Computed values

r²SCAN+rVV10 with HSE06 band edges predicts that Zr replacing Bi (Zr_Bi) in rhombohedral Bi2Te3 in R-3m (remark: further charges may be stable) has a transition level above valence band (+1/0) of 0.85 eV and a transition level below conduction band (+1/0) of 0.00 eV.
PBE0 predicts that Lu on Hf's site next to S on O's site in monoclinic HfO2 in P21/c (remark: the host may rearrange around Lu_Hf–S_O(+5); Lu_Hf–S_O(+5) may not be converged; a level of Lu_Hf–S_O may be missing) has a transition level above valence band (+5/+3) of 1.67 eV.
hybrid DFT (HSE06) predicts that a Sn interstitial (Sn_i) in tetragonal Zn2SnSe4 in I-4 (remark: further charges may be stable) has a transition level above valence band (+4/+3) of 0.30 eV, a transition level below conduction band (+4/+3) of 1.47 eV, a transition level above valence band (+2/0) of 1.33 eV and a transition level below conduction band (+2/0) of 0.44 eV.
PBE0 gives a defect pair of Al replacing B and a vacancy on the N sublattice (Al_B–V_N) in h-BN in P63/mmc (remark: Al_B–v_N(-1) has rearranged away from the named sites) a transition level above valence band (0/-1) of 4.36 eV.
r²SCAN with HSE06 band edges predicts that Mg replacing La (Mg_La) in orthorhombic La2SnS5 in Pbam has a transition level above valence band (0/-1) of 0.01 eV and a transition level below conduction band (0/-1) of 0.58 eV.
r²SCAN with HSE06 band edges predicts that a vacancy on the Y sublattice (V_Y) in spinel Y2MgS4 in Fd-3m (remark: further charges may be stable) has a transition level above valence band (+3/+1) of 0.52 eV and a transition level below conduction band (+3/+1) of 2.26 eV.
r²SCAN with HSE06 band edges predicts that a S interstitial (S_i) in 4H-ZnS in P63mc has a transition level above valence band (+2/+1) of 0.03 eV, a transition level below conduction band (+2/+1) of 3.37 eV, a transition level above valence band (+1/0) of 0.66 eV, a transition level below conduction band (+1/0) of 2.75 eV, a transition level above valence band (0/-2) of 3.11 eV and a transition level below conduction band (0/-2) of 0.30 eV.
hybrid DFT (HSE06) predicts that a defect pair of C replacing N and Ca replacing Al (C_N–Ca_Al) in wurtzite AlN in P63mc (remark: C_N–Ca_Al(+4) may not be converged) has a transition level above valence band (+4/0) of 0.97 eV and a transition level below conduction band (+4/0) of 4.63 eV.
hybrid DFT (HSE06) gives interstitial H in Hg2BeTe3 in Cmc21 a transition level above valence band (+1/-1) of 0.79 eV and a transition level below conduction band (+1/-1) of 0.43 eV.
hybrid DFT (HSE06) predicts that Ta replacing Hf (Ta_Hf) in 1T-HfS2 (remark: further charges may be stable) has a transition level above valence band (+1/0) of 1.30 eV and a transition level below conduction band (+1/0) of 0.56 eV.
r²SCAN with HSE06 band edges predicts that Si replacing N (Si_N) in orthorhombic Ba2VN3 in Cmce (8f site at (0, 0.1, 0.37)) has a transition level above valence band (+3/+2) of 0.39 eV, a transition level below conduction band (+3/+2) of 2.01 eV, a transition level below conduction band (+2/+1) of 1.79 eV, a transition level above valence band (+1/0) of 0.91 eV and a transition level below conduction band (+1/0) of 1.49 eV.
DD-RSH-CAM predicts that In on Zn's site in zinc-blende ZnSe in F-43m has a transition level above valence band (+1/0) of 3.04 eV and a transition level below conduction band (+1/0) of 0.02 eV. When ZnSe (F-43m) is measured, the defect level below the conduction band is 28.9 meV, or 0.0289 eV (for In, donor, Zn site) and the defect level below the conduction band is 28.2 meV (for In, donor).